Calculated properties

| Compound | Symmetry | Functional | Result |
|---|---|---|---|
| RbGeH | P2_1/m, No. 11 | r2SCAN+rVV10 | principal EFG component Vzz at the Rb site 2.40 ×10²¹ V/m²; EFG asymmetry parameter η at the Rb site 0.81; absolute value of the nuclear quadrupole coupling constant of rubidium 7.75 MHz; highest Rb NQR frequency 4.28 MHz; principal EFG component Vzz at the Ge site -8.18 ×10²¹ V/m²; EFG asymmetry parameter η at the Ge site 0.27 |
| andalusite-type Al2GeO5 | - | DFT-r2SCAN | principal EFG component Vzz at the Ge site 4.28 ×10²¹ V/m²; EFG asymmetry parameter η at the Ge site 0.82; absolute value of the nuclear quadrupole coupling constant of germanium 20.3 MHz; highest Ge NQR frequency 3.18 MHz |